Calculated properties

[r²SCAN] MgInGaF6 (Pnma): volume of the conventional unit cell (Z = 4) = 537.1 Å³
[vdW-DF3-opt2] tungsten sulfide WS₂ (P-62c, no. 190): cell volume V (Z = 14) = 783.3 Å³
[r2SCAN+rVV10] copper actinium oxide CuAc₂O₄ (I4/mmm, no. 139): unit-cell volume (Z = 2) = 201.7 Å³
[SevenNet-0 (machine-learned potential)] L10 CoPd: conventional cell volume (2 atoms) = 26.83 Å³
[PBE] delafossite CuInO₂: cell volume V (hexagonal axes) = 173.8 Å³, number of atoms in the cell = 12
[WC] strontium magnesium sulfide Sr₂MgS₃ (P-3m1, no. 164): unit cell volume (6 atoms) = 141.5 Å³, volume per atom = 23.59 Å³
[HSE06] Ba₂Cu₃O₄Cl₂ (I4/mmm, no. 139): unit cell volume (22 atoms) = 429.9 Å³
[SevenNet-l3i5 (machine-learned potential)] Sr2Li2CoO2Se2 (I4/mmm) (remark: doubtful: it relaxed to a cell whose proportions differ from the given one's by over 8%): unit-cell volume (Z = 2) = 316.2 Å³, volume per atom = 17.57 Å³
[r²SCAN] Zr₃Rh intermetallic (Cmcm, no. 63): cell volume = 333.8 Å³, number of formula units Z = 4
[PBEsol] NaHgP (P63mc): cell volume (Z = 2) = 151.6 Å³, volume per atom = 25.27 Å³
[PET-OMAD-S (machine-learned potential)] Au₄NCl (I-4m2, no. 119): unit cell volume (Z = 2) = 212.3 Å³
[r2SCAN+D3(BJ)] niobium palladium telluride NbPdTe₂ (P2₁/c, no. 14): unit cell volume = 388.9 Å³, number of atoms in the cell = 16
[PET-OMat-S (machine-learned potential)] NaGeAs (P6₃mc, no. 186): unit cell volume = 146.2 Å³, number of formula units Z = 2
[PBEsol] CaYIr₂Ga intermetallic (Imm2, no. 44): unit cell volume = 197.3 Å³, number of formula units Z = 2, volume per atom = 19.73 Å³
[r²SCAN] L10 FePd (P4/mmm, no. 123): conventional cell volume = 27.38 Å³, number of formula units Z = 1, volume per atom = 13.69 Å³
[r²SCAN] KAc(SO₄)₂ (P-42m, no. 111): unit cell volume = 182.0 Å³, number of formula units Z = 1, volume per atom = 15.17 Å³
[r²SCAN] Gd₂Cu₃ intermetallic (Cmce, no. 64): unit cell volume = 384.8 Å³, number of atoms in the cell = 20
[r²SCAN] scandium magnesium rhodium boride Sc₂MgRh₅B₂ (P4/mbm, no. 127): volume of the conventional unit cell = 268.0 Å³, number of atoms in the cell = 20
[PET-MAD-S 1.6 (machine-learned potential)] SrMoPO₂ (P4/mmm, no. 123): volume of the unit cell (5 atoms) = 78.36 Å³
[HSE06] rubidium sodium ytterbium fluoride Rb₂NaYbF₆ (Fm-3m, no. 225): unit cell volume (40 atoms) = 700.0 Å³
[optB88-vdW] niobium tungsten sulfide NbW₃S₈ (Pmm2, no. 25): unit cell volume = 225.0 Å³, number of formula units Z = 1, volume per atom = 18.75 Å³
[SevenNet-0 (machine-learned potential)] Sr₂Pd₃CuBi₄ intermetallic (P-4m2, no. 115): unit cell volume = 262.0 Å³, number of atoms in the cell = 10
[r²SCAN] La3S3Cl (R3c): cell volume (hexagonal axes, 42 atoms) = 1045 Å³, volume per atom = 24.87 Å³
[HSE06] gold selenide AuSe₂ (P6₃/mmc, no. 194): unit cell volume (Z = 2) = 146.8 Å³, volume per atom = 24.47 Å³
[r²SCAN] SrZn₆Ga₂ intermetallic (P4/mmm, no. 123): unit cell volume (9 atoms) = 156.7 Å³, volume per atom = 17.41 Å³
[r2SCAN+U] titanium fluoride Ti₇F₂₇ (P1, no. 1): unit cell volume = 610.3 Å³, number of formula units Z = 1, volume per atom = 17.95 Å³
[PBEsol] GeSiO₄ (Cmmm, no. 65): unit-cell volume = 103.4 Å³, number of formula units Z = 2
[PBEsol] LaRh₂Li₄ intermetallic (I4/mmm, no. 139): cell volume (14 atoms) = 218.1 Å³
[r²SCAN] ZrTa3C4 (C2/m): conventional cell volume (Z = 4) = 369.8 Å³
[r²SCAN] AgInMoO5 (C2/c): volume of the conventional unit cell = 477.4 Å³, number of atoms in the cell = 32
[MACE-MPA-0 (machine-learned potential)] V₂Pt₃ intermetallic (I4/mmm, no. 139): unit cell volume (Z = 2) = 145.7 Å³, volume per atom = 14.57 Å³
[PET-OMat-S (machine-learned potential)] tantalum aluminum gallium germanide Ta₈AlGaGe₂ (P422, no. 89): unit-cell volume (12 atoms) = 205.0 Å³